Formula  Symmetry  System  Functional  Classification margin from one-shot GW [eV]  E_inv (G0W0, negative for inverted bands) [eV]
SbS  C2/m  start: HSE06  G0W0 from HSE06 with spin-orbit coupling  0.07  -0.98